First-principles data

Compound; Space group; Case; Method; Remark; Result
Rh-Au compound Rh8Au; I4/mmm, no. 139; -; r2SCAN meta-GGA; -; "lattice parameter a 8.160 Å; length of lattice vector c 3.834 Å; mass per unit volume 13.27 g/cm3; mean nearest-neighbour (NN) spacing 2.648 Å; distance from gold to the closest atom in its first coordination shell 2.758 Å; distance from gold to the furthest atom in its first coordination sphere 2.762 Å"
Au-Cu-In compound Au4Cu3In; C2/m, no. 12; neutral Cu_In, 32-atom cell, chemical potentials of the pure elements; r2SCAN meta-GGA; doubtful; formation energy 0.47 eV